Simulation summary

Formula & Symmetry & Method & Result \\
\hline
Br$_{6}$CrCs$_{2}$K & Fm-3m, No. 225 & r²SCAN+U+rVV10 & highest pure quadrupole resonance frequency of bromine 92.3 MHz \\
GeO$_{6}$Sr$_{2}$Ti & Fm-3m, No. 225 & DFT (r2SCAN) & highest pure quadrupole resonance frequency of oxygen 1.35 MHz \\
Mg2WIr5B2 & P4/mbm & DFT (r2SCAN) & highest pure quadrupole resonance frequency of boron 0.103 MHz \\
LiRa4Sb3O12 & Im-3m & DFT (r2SCAN) & highest pure quadrupole resonance frequency of antimony 122 MHz \\
H$_{6}$IrNaRb$_{2}$ & Fm-3m, No. 225 & DFT (r2SCAN) & highest pure quadrupole resonance frequency of hydrogen 0.065 MHz \\
Cl$_{6}$Fr$_{2}$InTl & Fm-3m, No. 225 & r²SCAN+rVV10 & highest pure quadrupole resonance frequency of chlorine 11.5 MHz \\